Computed values

According to r2SCAN meta-GGA, F6 Mg1 Ru1 in R-3, no. 148 has a constant-volume heat capacity at 50 K of 26.4 J/(mol K), a constant-volume heat capacity at 100 K of 73.6 J/(mol K), a constant-volume heat capacity at 200 K of 133.6 J/(mol K), a constant-volume heat capacity at 298 K of 161.6 J/(mol K), a constant-volume heat capacity at 600 K of 188.0 J/(mol K) and a constant-volume heat capacity at 1000 K of 195.2 J/(mol K).

According to r2SCAN meta-GGA, boron subphosphide (B6P) in R-3m, no. 166 has a constant-volume heat capacity at 50 K of 0.7 J/(mol K), a constant-volume heat capacity at 100 K of 9.1 J/(mol K), a constant-volume heat capacity at 200 K of 43.4 J/(mol K), a constant-volume heat capacity at 298 K of 79.8 J/(mol K), a constant-volume heat capacity at 600 K of 137.9 J/(mol K) and a constant-volume heat capacity at 1000 K of 159.6 J/(mol K).